monoclinic ZnSiAsP [Cc], Al_Si, growth conditions giving the lowest defect formation energy by r²SCAN with HSE06 band edges => defect formation energy at the valence band maximum (q = 0) 0.84 eV, defect formation energy at the valence band maximum (q = -1) 0.87 eV
hexagonal diamond elemental silicon [P63/mmc], H_i, growth conditions giving the lowest defect formation energy by r²SCAN with HSE06 band edges => defect formation energy at the valence band maximum (q = +1) 1.78 eV, defect formation energy at the valence band maximum (q = 0) 2.70 eV, defect formation energy at the valence band maximum (q = -1) 2.80 eV
CaMg2Bi2 [P-3m1], interstitial Mg, in the growth that favours it most by r²SCAN+rVV10 with HSE06 band edges (remark: further charges may be stable) => defect formation energy at the valence band maximum (q = +2) 0.27 eV, defect formation energy at the valence band maximum (q = +1) 0.72 eV, defect formation energy at the valence band maximum (q = 0) 1.44 eV
pyrite-type RuS2 [Pa-3], S vacancy, in the growth that favours it most by r²SCAN with HSE06 band edges => defect formation energy at the valence band maximum (q = 0) 2.57 eV